First-principles data

Calculations on In2AlBAs4 [Amm2, #38] (+2.25% biaxial strain in the (001) plane) with r²SCAN yield a first-shell B bond distance (max.) of 2.356 Å and a lattice strain Δd/d0 of the (001) planes of -2.179 %.